{"formula": "AsB2Hf2Ru5", "sg": "P4/mbm", "xc": "r2SCAN", "absorption of a small sphere in water (400 to 700 nm) [μm²/μm³]": 7.6, "absorption of a small sphere in water (700 to 1350 nm) [μm²/μm³]": 3.4}